{"compound": "Eu2YTaO6", "space_group": "P21/c", "method": "DFT (r2SCAN)", "electrons per atom (filled shells, Ta 5d)": 2.4, "band centre from the valence band top (filled shells, Ta 5d) [eV]": -7.02, "electrons per atom (filled shells, O 2p)": 4.9, "band centre from the valence band top (filled shells, O 2p) [eV]": -5.57}